First-principles data

In experiments on the (110) surface of AlSb (F-43m), the surface electron affinity is 3.65 eV (single crystal, (110) face, photoelectric threshold minus gap). A (1 1 0) slab of AlSb (aluminium antimonide) (19.5 Å film) was studied in LDA, where its CBM depth below vacuum equals 4.4 eV.
Within PBEsol, intermetallic CaCu₃Ga₂ [Cmmm] (wavelength: 555, thickness: 10) is found to have a lowest principal plasma energy of 5.60 eV, an ω_p,mid/ω_p,max (principal values) of 0.92, a R at 555 nm of 61 %, a Q_LSP (−ε′/ε″) at 555 nm of 0.60, a lightness index L* of 82 and a color coordinate a* of -1.
RhI₂Cl [C2/m] was studied in r2SCAN+rVV10, where its magnetic moment equals 0.0 Bohr magnetons per atom.
Within r2SCAN, cesium rubidium gold oxide (CsRb₂AuO₂) [Pnnm] is found to have a cell volume per atom of 27 Å³ per atom.